{"formula": "B1 ScN", "xc": "HSEsol", "cell volume V (Z = 4) [Å³]": 88.72}